Simulation summary

Crystal & Space group & System & Theory & Energy relative to the ordered Im$\bar{3}$m structure [meV atom⁻¹] \\
\hline
Pd$_3$PtCu$_4$ & No. 123 & P4/mmm order with 50% unlike pairs & MACE-MPA-0 (machine-learned potential) & 2.318 \\